PBEsol+DMFT gives the (001) facet of tetragonal LaRhBN in P4/nmm (14.9 Å film) a γ of 2.252 mJ/(mol K²).
r2SCAN meta-GGA gives CuPt-type In0.5Ga0.5P a vibrational entropy at 50 K of 6.4 J/(mol K), a vibrational entropy at 100 K of 18.8 J/(mol K), a vibrational entropy at 200 K of 41.0 J/(mol K), a vibrational entropy at 298 K of 57.8 J/(mol K), a vibrational entropy at 600 K of 90.6 J/(mol K) and a vibrational entropy at 1000 K of 115.6 J/(mol K).
r2SCAN meta-GGA predicts that triclinic ordered Hf0.25Zr0.75O2 in P-1 has a vibrational entropy at 50 K of 2.1 J/(mol K), a vibrational entropy at 100 K of 10.5 J/(mol K), a vibrational entropy at 200 K of 32.1 J/(mol K), a vibrational entropy at 298 K of 52.2 J/(mol K), a vibrational entropy at 600 K of 96.9 J/(mol K) and a vibrational entropy at 1000 K of 133.2 J/(mol K).
r2SCAN+rVV10 gives amorphous As30Ge29Se41 (remark: a learned potential made the glass) a S_vib(300 K) of 4.67 k_B per atom and a zero point energy EZP of 28.3 meV atom⁻¹.
r2SCAN, quasi-harmonic to first order, at constant pressure, with the electrons' part, if any gives TiTaCoNi in F-43m a r2SCAN-calculated heat capacity Cp at 300 K of 97.2 J/(mol K).
r2SCAN meta-GGA gives tetragonal HfRu5Ga4 intermetallic in P4/mmm a formation energy relative to the convex hull of 55 meV atom⁻¹, a cohesive energy of the solid of 5.35 eV/atom, a total density of states (TDOS) at EF of 0.65 per eV per atom, a Sommerfeld constant without mass enhancement of 15.3 mJ/(mol K²), a density of 11.26 g cm⁻³ and a SOC-corrected formation energy of -0.433 eV/atom.
r2SCAN meta-GGA gives tetragonal BaRhPtSn2 intermetallic in P4/nmm a formation energy relative to the convex hull of 0.0 meV atom⁻¹, a cohesive energy of the solid of 4.71 eV/atom, a total density of states (TDOS) at EF of 0.62 per eV per atom, a Sommerfeld constant without mass enhancement of 7.25 mJ/(mol K²), a density of 9.41 g cm⁻³ and a SOC-corrected formation energy of -0.763 eV/atom.
r2SCAN meta-GGA predicts that orthorhombic scandium tantalum boride (ScTa4B6) in Cmmm has a formation energy relative to the convex hull of 0.0 meV atom⁻¹, a cohesive energy of the solid of 7.53 eV/atom, a total density of states (TDOS) at EF of 0.17 per eV per atom, a Sommerfeld constant without mass enhancement of 4.4 mJ/(mol K²), a density of 11.63 g cm⁻³ and a SOC-corrected formation energy of -0.897 eV/atom.
r2SCAN meta-GGA gives orthorhombic lanthanum palladium germanide (La2Pd3Ge5) in Ibam a formation energy relative to the convex hull of 0.0 meV atom⁻¹, a cohesive energy of the solid of 4.78 eV/atom, a total density of states (TDOS) at EF of 0.36 per eV per atom, a Sommerfeld constant without mass enhancement of 8.5 mJ/(mol K²) and a density of 8.15 g cm⁻³.
PBEsol+DMFT predicts that tetragonal Nb5Fe intermetallic in P4/mmm has a γ of 20.430 mJ/(mol K²).
r2SCAN+rVV10 predicts that ZnCl2 in Pna21 has a vibrational entropy at 50 K of 17.7 J/(mol K), a vibrational entropy at 100 K of 43.2 J/(mol K), a vibrational entropy at 200 K of 81.9 J/(mol K), a vibrational entropy at 298 K of 108.6 J/(mol K), a vibrational entropy at 600 K of 159.0 J/(mol K) and a vibrational entropy at 1000 K of 196.8 J/(mol K). Experiment gives ZnCl2 (phase not stated) a standard entropy of 108.3 J/(mol K) (298 K).
r2SCAN+rVV10 gives orthorhombic lanthanum yttrium arsenide (LaY2As3) in Immm a formation energy relative to the convex hull of 24 meV atom⁻¹, a cohesive energy of the solid of 5.49 eV/atom, a total density of states (TDOS) at EF of 0.07 per eV per atom, a Sommerfeld constant without mass enhancement of 0.96 mJ/(mol K²) and a density of 5.74 g cm⁻³.
r2SCAN meta-GGA predicts that orthorhombic yttrium nickel germanide (Y4Ni3Ge12) in Pmm2 has a formation energy relative to the convex hull of 13 meV atom⁻¹, a cohesive energy of the solid of 4.63 eV/atom, a total density of states (TDOS) at EF of 0.26 per eV per atom, a Sommerfeld constant without mass enhancement of 11.6 mJ/(mol K²) and a density of 6.64 g cm⁻³.
r2SCAN meta-GGA predicts that half-Heusler HfIrSb has a vibrational entropy at 50 K of 9.9 J/(mol K), a vibrational entropy at 100 K of 36.6 J/(mol K), a vibrational entropy at 200 K of 79.5 J/(mol K), a vibrational entropy at 298 K of 107.4 J/(mol K), a vibrational entropy at 600 K of 158.4 J/(mol K) and a vibrational entropy at 1000 K of 196.5 J/(mol K).
r2SCAN meta-GGA predicts that Y2HfP3 in I4/mmm has a formation energy relative to the convex hull of 55 meV atom⁻¹, a cohesive energy of the solid of 5.80 eV/atom, a total density of states (TDOS) at EF of 0.24 per eV per atom, a Sommerfeld constant without mass enhancement of 3.36 mJ/(mol K²), a density of 5.94 g cm⁻³ and a SOC-corrected formation energy of -1.670 eV/atom.
PET-OMAD-S (machine-learned potential) gives 2H-GaP a lowest optical-branch frequency at the BZ center (negative for an imaginary mode) of 70.45 1/cm, an average linear thermal expansion coefficient at 300 K of 6.141 ppm/K, an α⊥c(300 K) of 6.087 ppm/K, a CTE ∥ c at 300 K of 6.249 ppm/K, an average Grüneisen parameter at 300 K of 0.788 and a heat capacity Cp at 300 K of 44.14 J/(mol K). Measurements on GaP (F-43m) find a Grüneisen parameter of 0.76 (high-temperature value, thermal expansion). Measurements on GaP (zincblende, F-43m) find a linear thermal expansion coefficient of 5.3 10⁻⁶/K (300 K), a linear thermal expansion coefficient of 5.3 10⁻⁶/K (single crystal, 300 K, n-type, 1-8e16 cm-3) and a heat capacity of 44.1 J/(mol K) (298.15 K).
r2SCAN, quasi-harmonic to first order, at constant pressure, with the electrons' part, if any predicts that trigonal TaFeCo4 intermetallic in P3m1 has a r2SCAN-calculated heat capacity Cp at 300 K of 142.8 J/(mol K).
r2SCAN meta-GGA gives monoclinic ordered Mg0.25Cd0.75Se in Cm an average linear thermal expansion coefficient at 300 K of 3.828 ppm/K, an average Grüneisen parameter at 300 K of 0.421, a heat capacity Cp at 300 K of 47.68 J/(mol K) and a S_298.15 of 81.02 J/(mol K).
r2SCAN+rVV10 gives triclinic terbium osmium iodide (Tb6OsI10) in P-1 a vibrational entropy at 50 K of 182 J/(mol K), a vibrational entropy at 100 K of 400 J/(mol K), a vibrational entropy at 200 K of 670 J/(mol K), a vibrational entropy at 298 K of 835 J/(mol K), a vibrational entropy at 600 K of 1127 J/(mol K) and a vibrational entropy at 1000 K of 1345 J/(mol K).
r2SCAN meta-GGA predicts that Pd6Zn3In in P21/m has a formation energy relative to the convex hull of 24 meV atom⁻¹, a cohesive energy of the solid of 3.69 eV/atom, a total density of states (TDOS) at EF of 0.28 per eV per atom, a Sommerfeld constant without mass enhancement of 6.6 mJ/(mol K²) and a density of 10.64 g cm⁻³.
DFT (PBEsol) predicts that hexagonal MoNi2 intermetallic in P6/mmm has a lowest optical-branch frequency at the BZ center (negative for an imaginary mode) of 100.9 1/cm, an average linear thermal expansion coefficient at 300 K of 8.296 ppm/K, an α⊥c(300 K) of 8.786 ppm/K, a CTE ∥ c at 300 K of 7.315 ppm/K, an average Grüneisen parameter at 300 K of 1.977 and a heat capacity Cp at 300 K of 71.34 J/(mol K).
r2SCAN meta-GGA predicts that tetragonal Ti2TaZn2 intermetallic in I4/mmm has a formation energy relative to the convex hull of 108 meV atom⁻¹, a cohesive energy of the solid of 4.16 eV/atom, a total density of states (TDOS) at EF of 0.68 per eV per atom, a Sommerfeld constant without mass enhancement of 8.00 mJ/(mol K²), a density of 8.42 g cm⁻³ and a SOC-corrected formation energy of -0.106 eV/atom.
a learned potential, harmonic, at constant volume, without any electrons' part, on a structure that the potential relaxed and DFT didn't predicts that cinnabar-type HgSe in P3_221 has a lattice specific heat Cv at 298 K (harmonic phonons, ML potential) of 48.4 J/(mol K). When HgSe (F-43m) is measured, the heat capacity is 49.8 J/(mol K) (300 K).
harmonic phonons (r2SCAN+U, with PBEsol+U's Born charges) gives cubic nickel oxide (NiO) in Fm-3m (element: O) a r2SCAN+U top-to-bottom frequency ratio of the first phonon gap (1 if gapless) of 1.03, a zero-point energy (r2SCAN+U) of 60.5 meV atom⁻¹, a phonon entropy at 298 K calculated with r²SCAN+U of 37.0 J/(mol K), a r2SCAN+U harmonic constant-volume heat capacity at 298 K of 40.2 J/(mol K), a centroid of the O partial vibrational DOS (r2SCAN+U) of 418 1/cm and an average force constant of oxygen (r²SCAN+U) of 173 N/m. Experimentally, it has a standard entropy of 9.1 cal/(mol K) (298 K, nonstoichiometric compound) and a heat capacity of 44.3 J/(mol K) (298 K).